{"compound": "La2Bi", "space_group": "I4/mmm", "method": "DFT (PBEsol)", "density of states within about 0.4 eV of the Fermi level [states/eV per atom]": 1.193}
{"compound": "L11 CuPt", "system": "pressurized to 20 GPa", "method": "DFT (PBEsol)", "resistivity from phonons at 300 K (in the basal plane) [μΩ cm]": 2.101, "resistivity from phonons at 300 K (along c) [μΩ cm]": 3.848, "electron-phonon coupling constant λ": 0.124, "electrons' mean free path at 300 K [nm]": 34.56}